AgCu₇ in Cmmm by r2SCAN → energy above the convex hull 64 meV atom⁻¹, cohesive energy 3.70 eV per atom, Fermi-level density of states 0.28 per eV per atom, band-structure Sommerfeld coefficient γ_band 5.28 mJ/(mol K²), theoretical density 9.39 g/cc
V4GeC2S in P-6m2 by r2SCAN → energy above the convex hull 70 meV atom⁻¹, cohesive energy 5.78 eV per atom, Fermi-level density of states 0.67 per eV per atom, band-structure Sommerfeld coefficient γ_band 12.56 mJ/(mol K²), theoretical density 6.02 g/cc
Ni₂SrZn₂ in I4/mmm by r2SCAN → energy above the convex hull 105 meV atom⁻¹, cohesive energy 2.93 eV per atom, Fermi-level density of states 0.47 per eV per atom, band-structure Sommerfeld coefficient γ_band 5.55 mJ/(mol K²), theoretical density 6.42 g/cc
AsMn₅ in C2/m by r2SCAN → energy above the convex hull 81 meV atom⁻¹, cohesive energy 3.27 eV per atom, Fermi-level density of states 0.59 per eV per atom, band-structure Sommerfeld coefficient γ_band 8.40 mJ/(mol K²), theoretical density 6.78 g/cc
Ga₂Pt₂Ti in Pmmn by r2SCAN → energy above the convex hull 39 meV atom⁻¹, cohesive energy 5.13 eV per atom, Fermi-level density of states 0.47 per eV per atom, band-structure Sommerfeld coefficient γ_band 5.60 mJ/(mol K²), theoretical density 11.48 g/cc, E_form (SOC) -0.776 eV per atom
C₂WY₂ in P4₂/mnm by r2SCAN → energy above the convex hull 0.0 meV atom⁻¹, cohesive energy 6.73 eV per atom, Fermi-level density of states 0.38 per eV per atom, band-structure Sommerfeld coefficient γ_band 4.40 mJ/(mol K²), theoretical density 7.89 g/cc, E_form (SOC) -0.434 eV per atom
Cs2RbCr2Br7 in I4/mmm by r2SCAN+U+rVV10 → energy above the convex hull 26 meV atom⁻¹, Fermi-level density of states 0.18 per eV per atom, band-structure Sommerfeld coefficient γ_band 5.2 mJ/(mol K²), theoretical density 4.33 g/cc
Ce₂P₆PaTh₃ in C2/m by r2SCAN → energy above the convex hull 17 meV atom⁻¹, cohesive energy 6.07 eV per atom, Fermi-level density of states 0.74 per eV per atom, band-structure Sommerfeld coefficient γ_band 20.9 mJ/(mol K²), theoretical density 7.76 g/cc, E_form (SOC) -1.706 eV per atom
Ge₂MnTi₆ in P6̄2m by r2SCAN → energy above the convex hull 52 meV atom⁻¹, cohesive energy 4.77 eV per atom, Fermi-level density of states 0.77 per eV per atom, band-structure Sommerfeld coefficient γ_band 16.38 mJ/(mol K²), theoretical density 5.64 g/cc
BaCaCuSi3 in Fmmm by r2SCAN → energy above the convex hull 49 meV atom⁻¹, cohesive energy 4.15 eV per atom, Fermi-level density of states 0.17 per eV per atom, band-structure Sommerfeld coefficient γ_band 2.34 mJ/(mol K²), theoretical density 3.92 g/cc
Rb2KAcF8 in I-4m2 by r2SCAN → energy above the convex hull 128 meV atom⁻¹, cohesive energy 3.99 eV per atom, Fermi-level density of states 0.31 per eV per atom, band-structure Sommerfeld coefficient γ_band 8.9 mJ/(mol K²), theoretical density 4.11 g/cc, E_form (SOC) -2.916 eV per atom
Al₆TaW in P4/mmm by r2SCAN → energy above the convex hull 32 meV atom⁻¹, cohesive energy 4.94 eV per atom, Fermi-level density of states 0.40 per eV per atom, band-structure Sommerfeld coefficient γ_band 7.60 mJ/(mol K²), theoretical density 7.16 g/cc, E_form (SOC) -0.241 eV per atom